Simulation summary

V₃Zn₂O₈ [R-3m] / r2SCAN+U / formation enthalpy -2.18 eV per atom
CaLaY2Te4 [P2/m], +0.8% uniaxial strain along [001] / HSE06 / density of states within about 0.2 eV of the Fermi energy 0.450 states/eV per atom
Mn₅SO₁₂H₈ [P-1] / r2SCAN+U / spacing between the uppermost valence band and the next one of like spin 0.03 eV
Hf6In2N [Fm-3m] / r²SCAN (remark: metallic, and in good metals electrons carry most of the heat) / B/G 2.95 / speed of sound (longitudinal) 3.96 km s⁻¹ / v_t 1.92 km s⁻¹ / Debye sound velocity v_D 2.15 km s⁻¹ / Debye characteristic temperature 238 K / minimum phonon thermal conductivity 0.60 W/(m·K)
Yb₂O₆S [C2/c] / r²SCAN / distance to the convex hull 0.0 meV per atom / E_coh 5.34 eV per atom / density 7.72 g/cm3 / formation energy per atom including spin-orbit coupling -2.695 eV per atom
Al₃La₂Si [Pmm2] / r²SCAN / reflection dip wavelength λ_dip 460 nm / dip reflectance 45 %
Hf5O2 [C2/c] / r²SCAN / density of states at the Fermi level with spin-orbit coupling 0.26 per eV per atom / SOC-corrected cohesive energy 6.75 eV per atom
ZnRu₃Nb₂ [Cmmm] / r²SCAN / ħω_p 3.16 eV / rms Fermi velocity ⟨v_F²⟩^(1/2) 5.00 ×10⁵ m/s / ρ_0 × λ 25.6 ×10⁻¹⁶ Ω m² / minimum plasma frequency 2.64 eV / largest principal plasma frequency 3.72 eV / best-axis ρλ 18.6 ×10⁻¹⁶ Ω m²